Calculated properties

At the r2SCAN meta-GGA level, monoclinic Y2RhGa3 (Cm) shows an Y 4d electron count per atom (filled states) of 2.0, an occupied Y 4d band center relative to the Fermi level of -2.39 eV, a Rh 4d electron count per atom (filled states) of 8.4, an occupied Rh 4d band center relative to the Fermi level of -2.39 eV, a Ga 4s electron count per atom (filled states) of 1.1 and an occupied Ga 4s band center relative to the Fermi level of -6.75 eV.